Simulation summary

According to r2SCAN+rVV10, hexagonal ordered W0.5Mo0.5TeS (P-6m2) has an electric field gradient Vzz at W of -20.3 ×10²¹ V/m², a W-site field-gradient asymmetry parameter of 0.00, an electric field gradient Vzz at Mo of -2.44 ×10²¹ V/m², a Mo-site field-gradient asymmetry parameter of 0.00, a magnitude of e²qQ/h at the Mo site of 1.30 MHz and a highest pure quadrupole resonance frequency of molybdenum of 0.390 MHz.